Simulation summary

HSE06+SOC predicts that BiTe2 (space group C2/m) has an effective mass of holes m_h along the highest-mass direction of 0.85 mₑ, a m*_DOS,h of 0.34 mₑ and a valence-band effective DOS at 300 K of 5e+18 cm⁻³.

HSE06 predicts that Ba3MgIr2O9 (space group P63/mmc) has an effective mass of holes m_h along the highest-mass direction of 12 mₑ, a m*_DOS,h of 5.9 mₑ and a valence-band effective DOS at 300 K of 3.6e+20 cm⁻³.

HSE06+SOC gives beta-BaZn2As2 an effective mass of holes m_h along the highest-mass direction of 0.68 mₑ, a m*_DOS,h of 0.33 mₑ and a valence-band effective DOS at 300 K of 4.8e+18 cm⁻³.